Computed values

Within r2SCAN, Cr2GaBiS6 (#11) (300 K) is found to have a median speed (heat carriers along the best direction) of 1.9 km/s and a median lifetime (heat carriers along the best direction) of 13 ps. VCl3 (#2) (300 K) was studied in r²SCAN+U+rVV10, where its median speed (heat carriers along the worst direction) equals 1.4 km/s and its median lifetime (heat carriers along the worst direction) equals 14 ps. SrGe3S4 (Pm) (at 300 K) was studied in r2SCAN, where its median speed (heat carriers along the worst direction) equals 1.7 km/s and its median lifetime (heat carriers along the worst direction) equals 10 ps. Within r²SCAN+rVV10, α-SnSe (#62) (300 K) is found to have a median speed (heat carriers along the worst direction) of 1.1 km/s and a median lifetime (heat carriers along the worst direction) of 14 ps. Within r²SCAN+rVV10, As2Te3O11 (#2) (300 K) is found to have a median speed (heat carriers along the worst direction) of 1.2 km/s and a median lifetime (heat carriers along the worst direction) of 19 ps. Within r²SCAN+rVV10, MnOSe (#62) (600 K) is found to have a median speed (heat carriers along the best direction) of 2.6 km/s and a median lifetime (heat carriers along the best direction) of 12 ps. Within r2SCAN, KNa2YSi6O15 (Imma) (at 600 K) is found to have a median speed (heat carriers) of 2.8 km/s. CuPbAsO4 (#2) (300 K) was studied in r2SCAN, where its median speed (heat carriers along the worst direction) equals 1.0 km/s and its median lifetime (heat carriers along the worst direction) equals 10 ps.